Computed values

At the r2SCAN shifted to the HSE06 gap level, the cesium gold germanide Cs3AuGe4 (Pmmn) shows a calculated absorption threshold measured from the band-gap energy of 0.11 eV, an energy at which direct absorption first reaches 10 per micrometre of 1.56 eV and a maximum theoretical PV efficiency for a 0.5-micrometer-thick absorber (direct absorption only) of 29.5 %. At the r2SCAN shifted to the HSE06 gap + SOC level, K2AgBi (Cmcm) shows a calculated absorption threshold measured from the band-gap energy of 0.30 eV, an energy at which direct absorption first reaches 10 per micrometre of 1.78 eV, an α at 589 nm (direct transitions only) of 31 per μm and a maximum theoretical PV efficiency for a 0.5-micrometer-thick absorber (direct absorption only) of 24.2 %. At the r2SCAN shifted to the HSE06 gap level, Ba2AgWO6 (C2/m) shows a calculated absorption threshold measured from the band-gap energy of 0.05 eV, an energy at which direct absorption first reaches 10 per micrometre of 1.93 eV and a maximum theoretical PV efficiency for a 0.5-micrometer-thick absorber (direct absorption only) of 23.9 %. At the r2SCAN+rVV10 shifted to the HSE06 gap level, the potassium thallium plutonium selenide K3TlPu2Se6 (C2/m) shows a calculated absorption threshold measured from the band-gap energy of 0.05 eV, an energy at which direct absorption first reaches 10 per micrometre of 1.01 eV, an α at 589 nm (direct transitions only) of 14 per μm and a maximum theoretical PV efficiency for a 0.5-micrometer-thick absorber (direct absorption only) of 17.1 %. According to r2SCAN shifted to the HSE06 gap, Th3PN3 (R-3) has a calculated absorption threshold measured from the band-gap energy of 0.14 eV, an energy at which direct absorption first reaches 10 per micrometre of 2.71 eV, an α at 589 nm (direct transitions only) of 7.5 per μm and a maximum theoretical PV efficiency for a 0.5-micrometer-thick absorber (direct absorption only) of 26.1 %. According to r2SCAN shifted to the HSE06 gap, the barium yttrium neptunium oxide Ba4YNp3O12 (C2/m) has a calculated absorption threshold measured from the band-gap energy of 0.11 eV, an energy at which direct absorption first reaches 10 per micrometre of 2.57 eV, an α at 589 nm (direct transitions only) of 0.00 per μm and a maximum theoretical PV efficiency for a 0.5-micrometer-thick absorber (direct absorption only) of 11.1 %. According to r2SCAN shifted to the HSE06 gap, the barium lanthanum titanium nitride BaLa2TiN4 (Cmcm) has a calculated absorption threshold measured from the band-gap energy of 0.15 eV, an energy at which direct absorption first reaches 10 per micrometre of 2.96 eV, an α at 589 nm (direct transitions only) of 0.44 per μm and a maximum theoretical PV efficiency for a 0.5-micrometer-thick absorber (direct absorption only) of 17.9 %. At the r2SCAN+rVV10 shifted to the HSE06 gap level, Sn4GeTe4Se (R3m) shows a calculated absorption threshold measured from the band-gap energy of 0.19 eV, an energy at which direct absorption first reaches 10 per micrometre of 0.89 eV, an α at 589 nm (direct transitions only) of 120 per μm and a maximum theoretical PV efficiency for a 0.5-micrometer-thick absorber (direct absorption only) of 6.8 %. At the r2SCAN+rVV10 shifted to the HSE06 gap level, Tl2GeSe2S (C2/m) shows a calculated absorption threshold measured from the band-gap energy of 0.37 eV, an energy at which direct absorption first reaches 10 per micrometre of 2.41 eV, an α at 589 nm (direct transitions only) of 0.00 per μm and a maximum theoretical PV efficiency for a 0.5-micrometer-thick absorber (direct absorption only) of 15.5 %. According to r2SCAN+U shifted to the HSE06 gap, the titanium oxide Ti5O9 (P1) has a calculated absorption threshold measured from the band-gap energy of 0.12 eV, an energy at which direct absorption first reaches 10 per micrometre of 1.33 eV, an α at 589 nm (direct transitions only) of 19 per μm and a maximum theoretical PV efficiency for a 0.5-micrometer-thick absorber (direct absorption only) of 28.6 %. According to r2SCAN+rVV10 shifted to the HSE06 gap, C5H3CuIN3S (P21/c) has a calculated absorption threshold measured from the band-gap energy of 0.13 eV, an energy at which direct absorption first reaches 10 per micrometre of 3.97 eV, an α at 589 nm (direct transitions only) of 0.00 per μm and a maximum theoretical PV efficiency for a 0.5-micrometer-thick absorber (direct absorption only) of 10.9 %. At the r2SCAN shifted to the HSE06 gap level, AgPd(SO4)2 (C2/m) shows a calculated absorption threshold measured from the band-gap energy of 0.08 eV, an energy at which direct absorption first reaches 10 per micrometre of 1.31 eV, an α at 589 nm (direct transitions only) of 41 per μm and a maximum theoretical PV efficiency for a 0.5-micrometer-thick absorber (direct absorption only) of 30.6 %. At the r2SCAN shifted to the HSE06 gap + SOC level, SrBiSe3 (C2/m) shows a calculated absorption threshold measured from the band-gap energy of 0.04 eV, an energy at which direct absorption first reaches 10 per micrometre of 1.31 eV and a maximum theoretical PV efficiency for a 0.5-micrometer-thick absorber (direct absorption only) of 31.7 %. At the r2SCAN+rVV10 shifted to the HSE06 gap level, HgIn2Se3S (P1) shows a calculated absorption threshold measured from the band-gap energy of 0.04 eV, an energy at which direct absorption first reaches 10 per micrometre of 2.80 eV, an α at 589 nm (direct transitions only) of 5.3 per μm and a maximum theoretical PV efficiency for a 0.5-micrometer-thick absorber (direct absorption only) of 28.8 %. At the r2SCAN+rVV10 shifted to the HSE06 gap level, the magnesium gallium telluride Mg2Ga2Te5 (P-3m1) shows a calculated absorption threshold measured from the band-gap energy of 0.63 eV, an energy at which direct absorption first reaches 10 per micrometre of 2.29 eV, an α at 589 nm (direct transitions only) of 7.2 per μm and a maximum theoretical PV efficiency for a 0.5-micrometer-thick absorber (direct absorption only) of 16.2 %. According to r2SCAN shifted to the HSE06 gap, Cd2P3I (C2/c) has a calculated absorption threshold measured from the band-gap energy of 0.57 eV, an energy at which direct absorption first reaches 10 per micrometre of 2.60 eV, an α at 589 nm (direct transitions only) of 0.00 per μm and a maximum theoretical PV efficiency for a 0.5-micrometer-thick absorber (direct absorption only) of 11.1 %. At the r2SCAN shifted to the HSE06 gap level, Tl3BiSc2S6 (C2/m) shows a calculated absorption threshold measured from the band-gap energy of 0.96 eV, an energy at which direct absorption first reaches 10 per micrometre of 2.68 eV, an α at 589 nm (direct transitions only) of 0.00 per μm and a maximum theoretical PV efficiency for a 0.5-micrometer-thick absorber (direct absorption only) of 8.9 %. According to r2SCAN+rVV10 shifted to the HSE06 gap, K2PdAs2Se6 (P-3) has a calculated absorption threshold measured from the band-gap energy of 0.38 eV, an energy at which direct absorption first reaches 10 per micrometre of 1.35 eV, an α at 589 nm (direct transitions only) of 30 per μm and a maximum theoretical PV efficiency for a 0.5-micrometer-thick absorber (direct absorption only) of 19.4 %. According to r2SCAN+rVV10 shifted to the HSE06 gap, Cs2Sn2SeS2 (C2/m) has a calculated absorption threshold measured from the band-gap energy of 0.20 eV, an energy at which direct absorption first reaches 10 per micrometre of 1.79 eV, an α at 589 nm (direct transitions only) of 19 per μm and a maximum theoretical PV efficiency for a 0.5-micrometer-thick absorber (direct absorption only) of 25.0 %. At the r2SCAN+rVV10 shifted to the HSE06 gap level, PtSeS (R-3m) shows a calculated absorption threshold measured from the band-gap energy of 0.42 eV, an energy at which direct absorption first reaches 10 per micrometre of 1.95 eV, an α at 589 nm (direct transitions only) of 30 per μm and a maximum theoretical PV efficiency for a 0.5-micrometer-thick absorber (direct absorption only) of 20.5 %. According to r2SCAN+rVV10 shifted to the HSE06 gap, RbLiZrSe3 (P21/m) has a calculated absorption threshold measured from the band-gap energy of 0.23 eV and a maximum theoretical PV efficiency for a 0.5-micrometer-thick absorber (direct absorption only) of 21.3 %. According to r2SCAN shifted to the HSE06 gap, the lithium yttrium zirconium selenide Li3Y3ZrSe8 (R-3m) has a calculated absorption threshold measured from the band-gap energy of 0.26 eV, an energy at which direct absorption first reaches 10 per micrometre of 2.94 eV, an α at 589 nm (direct transitions only) of 0.19 per μm and a maximum theoretical PV efficiency for a 0.5-micrometer-thick absorber (direct absorption only) of 15.7 %. According to r2SCAN+rVV10 shifted to the HSE06 gap, CeAg2Br8 (C2/m) has a calculated absorption threshold measured from the band-gap energy of 0.21 eV, an energy at which direct absorption first reaches 10 per micrometre of 2.61 eV, an α at 589 nm (direct transitions only) of 0.15 per μm and a maximum theoretical PV efficiency for a 0.5-micrometer-thick absorber (direct absorption only) of 17.4 %. According to r2SCAN shifted to the HSE06 gap, the lithium hafnium sulfide Li2HfS3 (C2/c) has a calculated absorption threshold measured from the band-gap energy of 0.66 eV, an energy at which direct absorption first reaches 10 per micrometre of 3.25 eV, an α at 589 nm (direct transitions only) of 0.00 per μm and a maximum theoretical PV efficiency for a 0.5-micrometer-thick absorber (direct absorption only) of 6.1 %. At the r2SCAN+rVV10 shifted to the HSE06 gap level, CeInSe2 (R-3m) shows a calculated absorption threshold measured from the band-gap energy of 0.27 eV, an energy at which direct absorption first reaches 10 per micrometre of 2.95 eV, an α at 589 nm (direct transitions only) of 1.2 per μm and a maximum theoretical PV efficiency for a 0.5-micrometer-thick absorber (direct absorption only) of 18.2 %. According to r2SCAN+rVV10 shifted to the HSE06 gap, the rubidium calcium uranium telluride Rb2CaUTe4 (P2/m) has a calculated absorption threshold measured from the band-gap energy of 0.37 eV, an energy at which direct absorption first reaches 10 per micrometre of 2.76 eV, an α at 589 nm (direct transitions only) of 0.32 per μm and a maximum theoretical PV efficiency for a 0.5-micrometer-thick absorber (direct absorption only) of 14.7 %. At the r2SCAN+U shifted to the HSE06 gap level, K3UI2Br6 (C2/m) shows a calculated absorption threshold measured from the band-gap energy of 0.02 eV, an energy at which direct absorption first reaches 10 per micrometre of 1.58 eV, an α at 589 nm (direct transitions only) of 13 per μm and a maximum theoretical PV efficiency for a 0.5-micrometer-thick absorber (direct absorption only) of 27.4 %. At the r2SCAN+U shifted to the HSE06 gap level, Li2Ni5O10 (C2/m) shows a calculated absorption threshold measured from the band-gap energy of 0.18 eV, an energy at which direct absorption first reaches 10 per micrometre of 3.58 eV, an α at 589 nm (direct transitions only) of 0.00 per μm and a maximum theoretical PV efficiency for a 0.5-micrometer-thick absorber (direct absorption only) of 12.7 %. At the r2SCAN+rVV10 shifted to the HSE06 gap level, the rubidium cadmium phosphide RbCdP (P63/mmc) shows a calculated absorption threshold measured from the band-gap energy of 0.02 eV, an energy at which direct absorption first reaches 10 per micrometre of 1.81 eV, an α at 589 nm (direct transitions only) of 12 per μm and a maximum theoretical PV efficiency for a 0.5-micrometer-thick absorber (direct absorption only) of 30.5 %. At the r2SCAN+rVV10 shifted to the HSE06 gap level, C16H13BrFN3O2S (P-1) shows a calculated absorption threshold measured from the band-gap energy of 0.05 eV, an energy at which direct absorption first reaches 10 per micrometre of 3.01 eV, an α at 589 nm (direct transitions only) of 0.00 per μm and a maximum theoretical PV efficiency for a 0.5-micrometer-thick absorber (direct absorption only) of 4.6 %. At the r2SCAN+rVV10 shifted to the HSE06 gap level, LiCa2PuTe4 (P2/m) shows a calculated absorption threshold measured from the band-gap energy of 0.22 eV, an energy at which direct absorption first reaches 10 per micrometre of 2.87 eV, an α at 589 nm (direct transitions only) of 2.8 per μm and a maximum theoretical PV efficiency for a 0.5-micrometer-thick absorber (direct absorption only) of 26.7 %. According to r2SCAN+rVV10 shifted to the HSE06 gap, Cs3Nb2AsSe11 (Cc) has a calculated absorption threshold measured from the band-gap energy of 0.12 eV, an energy at which direct absorption first reaches 10 per micrometre of 2.08 eV and a maximum theoretical PV efficiency for a 0.5-micrometer-thick absorber (direct absorption only) of 20.1 %.